| compound | space group | theory | result |
|---|---|---|---|
| CsCl-type ruthenium monosilicide | - | LDA | unit cell volume 24.23 Å³; number of formula units Z 1 |
| monoclinic As2AuIn | P2/m, #10 | optB88-vdW | unit cell volume (4 atoms) 94.94 Å³; volume per atom 23.74 Å³ |
| monoclinic AlAuLa | C2/m, #12 | MACE-MPA-0 (machine-learned potential) | unit cell volume (Z = 4) 302.5 Å³ |
| tetragonal AlCaGaS4 | P4/nbm, #125 | HSE06 | unit cell volume 310.2 Å³; number of atoms in the cell 14 |
| Sr2TiSnO6 | P4/mbm | MACE-MPA-0 (machine-learned potential) | unit cell volume (20 atoms) 258.4 Å³ |
| monoclinic Ca2O6ReTi | P2_1/c, #14 | r²SCAN | unit cell volume (Z = 2) 229.0 Å³ |
| rhombohedral Cd2STe4Zn3 | R3m, #160 | Stillinger-Weber (force field) | unit cell volume (hexagonal axes) 852.8 Å³; number of formula units Z 3 |
| trigonal Ga3Ge2NbO14Sr3 | P321, #150 | PBEsol | unit cell volume (23 atoms) 309.1 Å³ |
| tetragonal CoLaSn6 | P4/mmm, #123 | PET-OMat-S (machine-learned potential) | unit cell volume 215.0 Å³; number of atoms in the cell 8; volume per atom 26.88 Å³ |
| rhombohedral Pb4Se3Te | R-3m, #166 | PET-MAD-S 1.6 (machine-learned potential) | unit cell volume (hexagonal axes) 743.4 Å³; number of formula units Z 3; volume per atom 30.97 Å³ |
| orthorhombic In2N4ScY | Pmmm, #47 | PET-MAD-S 1.6 (machine-learned potential) | unit cell volume 102.7 Å³; number of formula units Z 1 |
| trigonal AlAu2Cu9 | P-3m1, #164 | PBEsol | unit cell volume 151.1 Å³; number of formula units Z 1 |
| orthorhombic sodium magnesium fluoride (NaMgF3) | Pnma, #62 | LDA | unit cell volume 214.3 Å³; number of formula units Z 4 |
| ZrMoMn | Cmcm | r²SCAN | unit cell volume (Z = 8) 407.5 Å³ |
| FeB-type thorium monosilicide | - | r2SCANh | unit cell volume (Z = 4) 195.1 Å³; volume per atom 24.39 Å³ |
| tetragonal Al4Ba | I4/mmm, #139 | SevenNet-l3i5 (machine-learned potential) | unit cell volume (Z = 2) 237.8 Å³ |
| monoclinic PdPtSSe3 | Cm, #8 | rev-vdW-DF2 | unit cell volume 261.2 Å³; number of atoms in the cell 12; volume per atom 21.77 Å³ |
| hexagonal CrIr3 | P6_3/mmc, #194 | r²SCAN | unit cell volume (Z = 2) 109.4 Å³; volume per atom 13.68 Å³ |
| orthorhombic AuInSe2 | Ibam, #72 | r2SCAN+rVV10 | unit cell volume 422.7 Å³; number of formula units Z 4; volume per atom 26.42 Å³ |
| trigonal AlBiSn2 | P3m1, #156 | r2SCAN+rVV10 | unit cell volume (72 atoms) 2406 Å³ |
| NdFe2Al10 | Cmcm | PBE | unit cell volume (Z = 4) 826.8 Å³; volume per atom 15.90 Å³ |
| Mg8Ag | I4/mmm | r²SCAN | unit cell volume 384.5 Å³; number of formula units Z 2 |
| chalcopyrite MgSiN2 | I-42d | LDA | unit cell volume 166.4 Å³; number of formula units Z 4; volume per atom 10.40 Å³ |
| MnCo2Ga8 | Cmmm | r²SCAN | unit cell volume (Z = 2) 356.2 Å³ |